Simulation summary

optB88-vdW gives Ge1 Pt1 Si1 (space group P-62m) a unit-cell volume (9 atoms) of 153.5 Å³. r2SCAN+rVV10 predicts that Pb1 Rb2 Se2 (space group P21/c) has a unit-cell volume (Z = 4) of 760.4 Å³ and a volume per atom of 38.02 Å³. r²SCAN gives K1 O4 Rb1 Sb2 (space group C2) a unit-cell volume (16 atoms) of 321.4 Å³. r²SCAN gives LaTaCuSi (space group P4/nmm) a unit-cell volume of 173.2 Å³ and a number of atoms in the cell of 8. LDA gives hexagonal lithium peroxide (space group P63/mmc) a unit-cell volume (8 atoms) of 60.83 Å³. r²SCAN gives YSc2Ru (space group Cmcm) a unit-cell volume (16 atoms) of 369.9 Å³. GGA-PBE predicts that Nb5 S1 (space group Amm2) has a unit-cell volume (12 atoms) of 209.2 Å³. GGA-PBE predicts that barium orthogermanate (space group I4/mmm) has a unit-cell volume of 217.4 Å³ and a number of atoms in the cell of 14. HSE06 predicts that Y2GeS (space group I-42d) has a unit-cell volume of 506.4 Å³, a number of formula units Z of 4 and a volume per atom of 31.65 Å³. GGA-PBE gives fluorite-type lutetium dihydride a unit-cell volume of 126.0 Å³ and a number of formula units Z of 4. MS-PBEl gives Hf3 Mg1 Pt2 (space group P4/mmm) a unit-cell volume (6 atoms) of 111.9 Å³. SevenNet-0 (machine-learned potential) gives Ga1 Pt2 W1 (space group Fm-3m) a unit-cell volume (Z = 4) of 255.6 Å³ and a volume per atom of 15.98 Å³. GGA-PBEsol predicts that Al1 As3 In5 N3 (space group P3m1) has a unit-cell volume (Z = 1) of 243.1 Å³. vdW-DF3-opt2 gives lead scandium niobate (space group R-3) a unit-cell volume (hexagonal axes, 30 atoms) of 401.2 Å³. r²SCAN gives Cu6 La1 Zn6 (space group Immm) a unit-cell volume (26 atoms) of 376.2 Å³. GGA-PBEsol predicts that YAg2Pb2 (space group I4/mmm) has a unit-cell volume of 244.3 Å³ and a number of atoms in the cell of 10.